DFT results

| Formula | Symmetry | Case | Functional | Remark | Formation energy from the elements [eV/atom] | lab value |
|---|---|---|---|---|---|---|
| TlNiTeO6 | No. 102 | - | r2SCAN+U | - | -1.0 | - |
| LiPbNpCl6 | No. 163 | - | r2SCAN+rVV10 | - | -2.0 | - |
| Sc4AuZnC2 | P-6m2 | - | r2SCAN meta-GGA | - | -0.6 | - |
| WFeCo2 | No. 225 | - | r2SCAN meta-GGA | - | 0.1 | - |
| BaSrLaMnSiHF4 | No. 160 | - | r2SCAN meta-GGA | - | -2.7 | - |
| AgInTiS3 | Cmcm | - | r2SCAN meta-GGA | - | -0.9 | - |
| TlAuCl4 | No. 15 | - | r2SCAN+rVV10 | - | -0.8 | - |
| MnPuCl5 | C2/c | - | r2SCAN+U+rVV10 | - | -2.0 | - |
| W2Be3Si | No. 63 | - | r2SCAN meta-GGA | - | -0.3 | - |
| NaLaHf2O6 | No. 146 | - | WC | - | -3.4 | - |
| A15 W3Si | Pm-3n | - | PET-OMat-S (machine-learned potential) | - | 0.0 | - |
| Pb15AuTe24 | No. 1 | - | r2SCAN+rVV10 | - | -0.3 | - |
| WN2 | Fd-3m | no spin | r2SCAN meta-GGA | - | -0.3 | - |
| YNi2In | No. 166 | - | BLYP | - | -0.4 | - |
| Nb4Ir3Rh | No. 47 | - | PET-OMat-S (machine-learned potential) | - | -0.5 | - |
| Y3O2N | No. 62 | - | r2SCAN meta-GGA | - | -2.7 | - |
| Au2SbSe | No. 166 | - | r2SCAN meta-GGA | - | 0.0 | - |
| TiO(SO4)·H2O | No. 19 | - | r2SCAN meta-GGA | - | -1.9 | - |
| K4Sn2Ge2As2SbP | No. 6 | 2:2 superlattice | SevenNet-l3i5 (machine-learned potential) | - | -0.3 | - |
| DyNiB4 | No. 139 | - | r2SCAN meta-GGA | - | -0.6 | - |
| ZnSe | No. 186 | - | r2SCAN meta-GGA | - | -0.8 | ZnSe (α, F-43m): formation enthalpy = -164.5 kJ/mol, or -0.8525 eV/atom (298.15 K, vapour pressure) |
| Ta3W2In | No. 63 | - | r2SCAN meta-GGA | - | 0.0 | - |
| Ac4N2Se3 | No. 12 | - | r2SCAN meta-GGA | - | -2.0 | - |
| La2Pd4Ga3Sn | P-4m2 | - | r2SCAN meta-GGA | - | -0.9 | - |
| Cr3Al2B4 | Immm | - | r2SCAN meta-GGA | - | -0.3 | - |
| CrRh4AgGa2 | P4/mmm | - | r2SCAN meta-GGA | - | -0.4 | - |
| Au3In4 | No. 65 | - | WC | doubtful: it includes the strain energy of another functional's geometry | -0.2 | - |
| Pt2Ag3Au3 | Fmmm | - | r2SCAN meta-GGA | - | 0.0 | - |
| Mg2MnAu8 | C2/m | - | r2SCAN meta-GGA | - | -0.3 | - |
| ZrMo4 | No. 166 | - | HSE06 hybrid DFT | - | 0.0 | - |
| Li3Ag2Al5S10 | No. 7 | - | r2SCANh | - | -1.3 | - |
| V6Mn7 | No. 166 | - | r2SCAN meta-GGA | - | 0.1 | - |